1. cubic Sc₂O₃, Zr-for-Sc substitution adjacent to a N-for-O substitution (ZrSc–NO): HSE06 (remark: N_O–Zr_Sc(+5) has rearranged away from the named sites; N_O–Zr_Sc(+5) may not be converged) pairing energy for Fermi level at the host's own trapped hole's level (energy released on pairing) -1.20 eV
2. Ge2 In1 La2 (P4/mbm): r2SCAN F_vib(50 K) 19 meV atom⁻¹, F_vib(100 K) 12 meV atom⁻¹, F_vib(200 K) -15 meV atom⁻¹, F_vib(298 K) -55 meV atom⁻¹, F_vib(600 K) -221 meV atom⁻¹, F_vib(1000 K) -500 meV atom⁻¹
3. ThSnS3 (P21/m): r2SCAN density 5.851 g/cm³, ⟨dNN⟩ 2.739 Å, lattice parameter a 8.032 Å, b 4.005 Å, unit-cell parameter c 8.547 Å, interaxial angle β in the conventional cell 112.7 °
4. chalcopyrite CuBSe₂ (I-42d), biaxial ε∥ = -4.5%, (100) plane: PET-OMat-S (machine-learned potential) V/N 16.4 Å³/atom
5. K₂Na₂Sb₂F₁₀·3H₂O (Cmcm): r2SCAN energy separation between the two highest valence bands 0.00 eV
6. Bi(SH)S (Pnma): r²SCAN+rVV10 Bi-site Vzz -26.3 ×10²¹ V/m², (Vxx − Vyy)/Vzz at the Bi site 0.02, Bi quadrupolar coupling magnitude 268 MHz, highest-frequency Bi NQR line 44.7 MHz, H-site Vzz 2.03 ×10²¹ V/m², (Vxx − Vyy)/Vzz at the H site 0.03
7. sodalite-type Li₄Be₃(AsO₄)₃Cl: r2SCAN electron effective mass 0.62 m0
8. Ge1 Hf1 Si1 Ti1 (P2₁/m): revTPSS DOS near EF (about ±0.2 eV) 0.385 states/eV per atom
9. Al3 Au2 In1 (P-4m2): r2SCAN Au 5d partial density of states at the Fermi level per eV per Au atom 0.050, In 5s partial density of states at the Fermi level per eV per In atom 0.034, In 5p partial density of states at the Fermi level per eV per In atom 0.32, Al 3p partial density of states at the Fermi level per eV per Al atom 0.30
10. CoPd2 (Immm): PBEsol distance from cobalt to the furthest atom in its first coordination sphere 2.734 Å
11. Nb3 Te5 (P1): r²SCAN+rVV10 N(EF) 0.31 per eV per atom
12. C3 Mn1 Ta4(10-12) surface (P6₃/mmc): r2SCAN γ_surf 2.56 J/m²
13. AgCSO3F3 (R-3): r²SCAN+rVV10 F_vib(50 K) 87 meV atom⁻¹, F_vib(100 K) 82 meV atom⁻¹, F_vib(200 K) 67 meV atom⁻¹, F_vib(298 K) 44 meV atom⁻¹, F_vib(600 K) -57 meV atom⁻¹, F_vib(1000 K) -242 meV atom⁻¹
14. Pd5 Sb1 Tl1 (P4/mmm): r2SCAN ħω_p (intraband, unscreened) 3.23 eV, smallest principal value of unscreened ħω_p 3.04 eV, −ε1/ε2 at 633 nm 0.63, solar absorptance at zero transmittance 34 %, luminous transmittance T_lum for a 10 nm thin film 23 %, spectral extent of optical hyperbolicity 0.00 eV
15. I1 P1 Zn2 (I-42d): HSE06 calculated lowest direct bandgap 2.90 eV, bandgap calculated with spin–orbit coupling (SOC) 2.74 eV, calculated SOC-corrected minimum direct gap 2.74 eV
16. MoPt5 (P-62m): EAM (force field) VRH shear modulus G 49.58 GPa, E_VRH 139.2 GPa, C11 343.1 GPa, C12 228.0 GPa, C13 175.8 GPa, C33 328.1 GPa
17. Mn1 Pt5 Zn4 (P4/mmm): r2SCAN elastic stiffness C11 323 GPa, elastic stiffness C12 99.1 GPa, elastic stiffness C13 165 GPa, elastic stiffness C33 240 GPa, elastic stiffness C44 92.0 GPa, elastic stiffness C66 63.8 GPa
18. SrMn(AsO4)2 (C2/m): r²SCAN+U electron effective mass along [010] 13 m0, me* along [10−1] 14 m0
19. Al3 Zn1 (R-3m): r2SCAN N(EF) 0.34 per eV per atom
20. Cd1 I2 O2 Sr2 (P2₁/c): r²SCAN+rVV10 average Bader charge of Sr 1.58 e, average Bader charge of Cd 1.03 e, average Bader charge of O -1.38 e, average Bader charge of I -0.72 e
21. Gd7CoI12 (P1): r²SCAN+rVV10 hole effective mass at 4 degrees from the direction perpendicular to the bc plane 2.5 m0, hole mass 12° off [011] 4.8 m0, hole mass 11° off [01−1] 5.9 m0
22. K2Mn(SeO4)2·2H2O (P-1): r²SCAN+U Se 4p orbital occupancy per atom 1.4, mean energy of the filled selenium 4p states measured from the valence band edge -6.35 eV, O 2p orbital occupancy per atom 5.0, mean energy of the filled oxygen 2p states measured from the valence band edge -3.58 eV
23. Cd1 Te1: the study of doping limits (r²SCAN, against HSE06's band edges) E_CBM − E_pin for n-type doping -0.43 eV, p-type doping limit above the VBM -0.24 eV
24. Cu2 Mg1 Ti1 (Fm-3m): r2SCAN optical absorption per unit volume of a small spherical particle in water between 400 and 700 nm 20 μm²/μm³, optical absorption per unit volume of a small spherical particle in water between 700 and 1350 nm 6.7 μm²/μm³